Calculated properties

Crystal & Symmetry & System & Functional & Remark & Result \\
\hline
RuZr2B & No. 194 & - & PET-MAD-S 1.6 (machine-learned potential) & without LO-TO splitting & ω_max(Γ) 562 cm-1 \\
Th3CTe & No. 63 & - & r²SCAN & - & width of the hyperbolic energy window 0.00 eV; chroma C* 9; L* 75; colour coordinate a* 2; CIE b* 9; lowest principal plasma energy 1.65 eV \\
In8IrY2 & No. 123 & - & linear response in PBEsol & - & EPC constant λ 0.36 \\
Li2MnO2 & P-3m1 & double counting: following, kelvin: 600 & PBEsol+DMFT at 600 K, paramagnetic & - & DMFT-calculated electronic gap of the paramagnet 4.8 eV; max. long-lived local moment mz (DMFT, PM phase) 4.9 μB; largest instantaneous local magnetic moment along one axis from DMFT 4.87 μB \\